| crystal | space group | system | method | median phonon mean free path for heat conduction [nm] | median speed of heat-carrying phonons [km s⁻¹] | τ_median of heat-conducting phonons [ps] |
|---|---|---|---|---|---|---|
| Ca2Nb2O7 | C2/m | evaluated at temperature T = 600 K | r²SCAN | 12 | 3.1 | 3.6 |
| MgSiAsP | Cc | evaluated at temperature T = 600 K | r²SCAN | 93 | 3.4 | 22 |
| Ga2TaSbO8 | Cmmm | evaluated at temperature T = 300 K | r²SCAN | 31 | 3.4 | 8.1 |
| skutterudite CoAs3 | - | evaluated at temperature T = 300 K | r²SCAN | 170 | 3.2 | 45 |
| RbMnP | P4/nmm | at 600 K | r²SCAN+rVV10 | 25 | 2.2 | 9.3 |
| YbBi2O4Cl | P4/mmm | evaluated at temperature T = 600 K | r²SCAN | 11 | 2.2 | 5.2 |
| spinel CoRh2S4 | - | evaluated at temperature T = 600 K | r²SCAN | 72 | 3.1 | 22 |
| MgInGaSe4 | I-4 | evaluated at temperature T = 600 K | r²SCAN+rVV10 | 37 | 2.0 | 17 |
| Gd3ScO6 | R-3 | evaluated at temperature T = 600 K | r²SCAN | 56 | 2.9 | 17 |
| Sm2SiO4Se | Pbcm | evaluated at temperature T = 300 K | r²SCAN | 15 | 2.2 | 7.4 |
| γ-Co2SiO4 | - | evaluated at temperature T = 300 K | r²SCAN+U | 74 | 4.0 | 15 |
| SrSe2 | I4/mcm | evaluated at temperature T = 300 K | r²SCAN+rVV10 | 13 | 2.1 | 6.2 |
| ZnMnGa4S8 | C2 | evaluated at temperature T = 600 K | r²SCAN | 58 | 2.7 | 21 |
| In2S3 | R-3 | evaluated at temperature T = 300 K | r²SCAN | 49 | 2.5 | 16 |
| YScO2(O2) | Cm | at 600 K | r²SCAN | 15 | 3.9 | 3.3 |
| K2Sc2SnS6 | C2/m | evaluated at temperature T = 600 K | r²SCAN+rVV10 | 11 | 2.8 | 3.4 |